r²SCAN+SOC run on trigonal Zr6Ge2N (space group P-31m), ε_biax = -1% in the (11-20) plane finished: calculated band gap = 0.00 eV